1. Mg2Zn2S3Te [No. 38], under an applied pressure of 2 GPa: TASK calculated bandgap energy 2.6 eV
2. MnNbS5 [No. 11]: r²SCAN+rVV10 bulk interlayer spacing 7.99 Å, d_min (interlayer, atom to atom) 3.32 Å
3. KTl2RuBr6 [R-3]: r²SCAN+rVV10 E_above_hull 53 meV per atom, cohesive energy 3.02 eV per atom, density 5.36 g/cm3, ΔHf (incl. SOC) -0.865 eV per atom
4. cubic GaSb(110) covered by cubic LaAlO3(110): r²SCAN+rVV10 ideal work of separation (W_sep) 0.57 J/m², d_min (film–substrate) 1.93 Å, dipole potential step across the interface -0.82 eV